{"formula": "quasi-skutterudite Ca3Co4Sn13", "xc": "DFT-r2SCAN", "vibrational contribution to the entropy at 50 K [J/(mol K)]": 130, "vibrational contribution to the entropy at 100 K [J/(mol K)]": 338, "vibrational contribution to the entropy at 200 K [J/(mol K)]": 632, "vibrational contribution to the entropy at 298 K [J/(mol K)]": 820, "vibrational contribution to the entropy at 600 K [J/(mol K)]": 1162, "vibrational contribution to the entropy at 1000 K [J/(mol K)]": 1416}
{"formula": "AgGaSiSe4", "sg": "I-4, tetragonal", "xc": "r²SCAN+rVV10", "CV,m at 50 K [J/(mol K)]": 63.0, "CV,m at 100 K [J/(mol K)]": 110.6, "CV,m at 200 K [J/(mol K)]": 148.4, "CV,m at 298 K [J/(mol K)]": 161.0, "CV,m at 600 K [J/(mol K)]": 170.8, "CV,m at 1000 K [J/(mol K)]": 173.6}
{"formula": "YAgSb2", "sg": "P4/nmm, tetragonal", "xc": "r²SCAN, harmonic, at constant volume", "r²SCAN-calculated harmonic lattice heat capacity Cv at 298 K [J/(mol K)]": 97.6}
{"formula": "Ca2Ni6P3", "sg": "P-62m, hexagonal", "xc": "DFT-r2SCAN", "energy above the convex hull [meV per atom]": 53, "crystal binding energy relative to isolated atoms [eV atom⁻¹]": 4.54, "density of states at the Fermi level [per eV per atom]": 0.40, "bare linear specific-heat coefficient γb [mJ/(mol K²)]": 10.4, "density ρ [g/cm³]": 5.67}
{"formula": "Cr2RhIr", "sg": "Pmmm, orthorhombic", "xc": "DFT-r2SCAN", "crystal binding energy relative to isolated atoms [eV atom⁻¹]": 5.08, "density of states at the Fermi level [per eV per atom]": 1.15, "bare linear specific-heat coefficient γb [mJ/(mol K²)]": 10.84, "density ρ [g/cm³]": 12.17, "E_form (SOC) [eV atom⁻¹]": -0.197}
{"formula": "Y3Sc3Ni", "sg": "C2/m, monoclinic", "xc": "DFT-r2SCAN", "energy above the convex hull [meV per atom]": 116, "crystal binding energy relative to isolated atoms [eV atom⁻¹]": 4.19, "density of states at the Fermi level [per eV per atom]": 1.06, "bare linear specific-heat coefficient γb [mJ/(mol K²)]": 17.57, "density ρ [g/cm³]": 4.18}
{"formula": "monoclinic double perovskite Sr2InNbO6", "xc": "DFT-r2SCAN", "CV,m at 50 K [J/(mol K)]": 39, "CV,m at 100 K [J/(mol K)]": 98, "CV,m at 200 K [J/(mol K)]": 170, "CV,m at 298 K [J/(mol K)]": 203, "CV,m at 600 K [J/(mol K)]": 235, "CV,m at 1000 K [J/(mol K)]": 244}
{"formula": "Ti5ZnIn4", "sg": "P4/mmm, tetragonal", "xc": "DFT-r2SCAN", "energy above the convex hull [meV per atom]": 15, "crystal binding energy relative to isolated atoms [eV atom⁻¹]": 3.71, "density of states at the Fermi level [per eV per atom]": 0.51, "bare linear specific-heat coefficient γb [mJ/(mol K²)]": 11.9, "density ρ [g/cm³]": 6.92}
{"formula": "CoIr2Se6", "sg": "Pnnm, orthorhombic", "xc": "DFT-r2SCAN", "energy above the convex hull [meV per atom]": 83, "crystal binding energy relative to isolated atoms [eV atom⁻¹]": 4.10, "density of states at the Fermi level [per eV per atom]": 0.50, "bare linear specific-heat coefficient γb [mJ/(mol K²)]": 10.53, "density ρ [g/cm³]": 8.93, "E_form (SOC) [eV atom⁻¹]": -0.306}
{"formula": "ZrAu2AsP", "sg": "Pmmn", "xc": "PET-MAD, harmonic, at constant volume, on a structure that the potential relaxed and DFT didn't", "harmonic heat capacity at 298 K by a learned potential [J/(mol K)]": 118.5}
{"formula": "La2CuO4", "sg": "I4/mmm, tetragonal", "case": "lattice fixed to that of Gd2CuO4", "xc": "PBEsol+DMFT", "electronic specific-heat coefficient γ [mJ/(mol K²)]": 2.758}
{"formula": "Cu7Ga", "sg": "Fm-3m, cubic", "xc": "DFT-r2SCAN", "energy above the convex hull [meV per atom]": 3, "crystal binding energy relative to isolated atoms [eV atom⁻¹]": 3.82, "density of states at the Fermi level [per eV per atom]": 0.25, "bare linear specific-heat coefficient γb [mJ/(mol K²)]": 4.72, "density ρ [g/cm³]": 9.06}
{"formula": "scheelite-type YAsO4", "xc": "DFT-r2SCAN", "CV,m at 50 K [J/(mol K)]": 12.0, "CV,m at 100 K [J/(mol K)]": 42.0, "CV,m at 200 K [J/(mol K)]": 84.6, "CV,m at 298 K [J/(mol K)]": 108.0, "CV,m at 600 K [J/(mol K)]": 135.6, "CV,m at 1000 K [J/(mol K)]": 144.0, "measured": "YAsO4 (I41/amd): heat capacity = 120.75 J/(mol K) (single crystal, 298.15 K)"}
{"formula": "RhIn6Bi2", "sg": "P-62m, hexagonal", "xc": "r²SCAN+rVV10", "energy above the convex hull [meV per atom]": 77, "crystal binding energy relative to isolated atoms [eV atom⁻¹]": 3.09, "density of states at the Fermi level [per eV per atom]": 0.40, "bare linear specific-heat coefficient γb [mJ/(mol K²)]": 8.55, "density ρ [g/cm³]": 8.75, "E_form (SOC) [eV atom⁻¹]": -0.109}
{"formula": "Li2SrAg2Sb2", "sg": "R-3m, rhombohedral", "xc": "DFT-r2SCAN", "energy above the convex hull [meV per atom]": 0.0, "crystal binding energy relative to isolated atoms [eV atom⁻¹]": 2.93, "density of states at the Fermi level [per eV per atom]": 0.08, "bare linear specific-heat coefficient γb [mJ/(mol K²)]": 1.26, "density ρ [g/cm³]": 5.73, "E_form (SOC) [eV atom⁻¹]": -0.680}
{"formula": "CrB-type NiB", "xc": "PBEsol+DMFT", "electronic specific-heat coefficient γ [mJ/(mol K²)]": 1.442}
{"formula": "FeGeP6", "sg": "C2/m", "xc": "DFT-r2SCAN", "energy above the convex hull [meV per atom]": 100, "crystal binding energy relative to isolated atoms [eV atom⁻¹]": 3.73, "density of states at the Fermi level [per eV per atom]": 0.09, "bare linear specific-heat coefficient γb [mJ/(mol K²)]": 1.68, "density ρ [g/cm³]": 4.07}
{"formula": "LaRh2Zn3", "sg": "P6/mmm, hexagonal", "xc": "DFT-r2SCAN", "energy above the convex hull [meV per atom]": 78, "crystal binding energy relative to isolated atoms [eV atom⁻¹]": 3.78, "density of states at the Fermi level [per eV per atom]": 0.49, "bare linear specific-heat coefficient γb [mJ/(mol K²)]": 6.96, "density ρ [g/cm³]": 8.58}
{"formula": "Sc3Pt8Ga19", "sg": "P6_3/mmc, hexagonal", "case": "element: Sc", "xc": "a learned potential, harmonic, on a structure that the potential relaxed and DFT didn't", "ω_upper/ω_lower of the lowest phonon gap (MLIP, 1 if none)": 1.04, "ZPE (MLIP) [meV per atom]": 27.8, "vibrational entropy at 298 K by a learned potential [J/(mol K)]": 1083, "Sc phonon band center (MLIP) [cm^-1]": 160, "MLIP-predicted per-axis RMS thermal displacement of Sc atoms at 298 K [Å]": 0.099}
{"formula": "L12-ordered CoPt3", "case": "-1.5% isotropic strain within the (001) plane", "xc": "PBEsol+DMFT", "electronic specific-heat coefficient γ [mJ/(mol K²)]": 81.32}
{"formula": "chalcopyrite MgSiAs2", "xc": "DFT-PBEsol", "directionally averaged linear coefficient of thermal expansion (CTE) at 300 K [ppm/K]": 2.856, "Grüneisen constant γ at 300 K": 0.334, "CP(T = 300 K) [J/(mol K)]": 89.12, "third-law entropy at 298.15 K [J/(mol K)]": 118.96}
{"formula": "Sc6Fe2Ge", "sg": "Immm, orthorhombic", "xc": "DFT-r2SCAN", "energy above the convex hull [meV per atom]": 98, "crystal binding energy relative to isolated atoms [eV atom⁻¹]": 4.38, "density of states at the Fermi level [per eV per atom]": 0.72, "bare linear specific-heat coefficient γb [mJ/(mol K²)]": 15.30, "density ρ [g/cm³]": 4.20}
{"formula": "HfNb", "sg": "Fd-3m, cubic", "xc": "PBEsol+DMFT", "electronic specific-heat coefficient γ [mJ/(mol K²)]": 8.620}
{"formula": "Na4SnSe4", "sg": "P-421c", "xc": "r²SCAN+rVV10", "CV,m at 50 K [J/(mol K)]": 86.4, "CV,m at 100 K [J/(mol K)]": 161.1, "CV,m at 200 K [J/(mol K)]": 205.2, "CV,m at 298 K [J/(mol K)]": 215.1, "CV,m at 600 K [J/(mol K)]": 222.3, "CV,m at 1000 K [J/(mol K)]": 223.2}